Calculated properties

[r2SCAN+rVV10] BiNi2Te2 (P63/mmc): N(EF) = 0.54 per eV per atom
[DFT-r2SCAN] Al6 Ga2 Ir1 (P-62m, no. 189): N(EF) = 0.26 per eV per atom
[DFT-r2SCAN] LaNb2Ru2 (I4/mmm): N(EF) = 0.77 per eV per atom
[DFT-r2SCAN] Ba1 Cu2 Rh3 (P6/mmm, no. 191): N(EF) = 0.62 per eV per atom
[DFT-r2SCAN] Au2 Ni1 Pd6 (C2/m, no. 12): N(EF) = 0.70 per eV per atom
[DFT-r2SCAN] Ir1 Ni2 Zn3 Zr3 (P-62m, no. 189): N(EF) = 0.64 per eV per atom
[DFT-r2SCAN] Cu4 Ni1 Pd3 (P4/mmm, no. 123): N(EF) = 0.51 per eV per atom
[DFT-r2SCAN] Bi1 C1 Sc3 (Pm-3m, no. 221): N(EF) = 0.63 per eV per atom
[DFT-r2SCAN] Al1 As1 V6 (Pm-3, no. 200): N(EF) = 1.24 per eV per atom
[DFT-r2SCAN] Ca2Rh2O7 (Fd-3m): N(EF) = 0.47 per eV per atom
[DFT-r2SCAN] Al9 Cu2 Sr1 (I41/amd, no. 141): N(EF) = 0.36 per eV per atom
[DFT-r2SCAN] Ti2 Zn9 Zr1 (R-3m, no. 166): N(EF) = 0.39 per eV per atom
[DFT-r2SCAN] Al3 Ga2 Zn1 (P-1, no. 2): N(EF) = 0.35 per eV per atom
[DFT-r2SCAN] Ga2 La3 Pd4 (C2/m, no. 12): N(EF) = 0.59 per eV per atom
[DFT-r2SCAN] Mo1 Ni1 Pd1 Pt1 (P4mm, no. 99): N(EF) = 0.71 per eV per atom
[r2SCAN+U] perovskite NdNiO3 (Pnma, no. 62): N(EF) = 0.12 per eV per atom